- Cs2PdTe2 [C2/m], (130) surface: r2SCAN surface energy 0.30 J/m²
- TlCrAsO6 [C2]: r2SCAN effective density of valence states at 300 K 5.2e+19 per cm³, distance to the next valence band of its spin 0.55 eV, distance to the valence top of the other spin 1.22 eV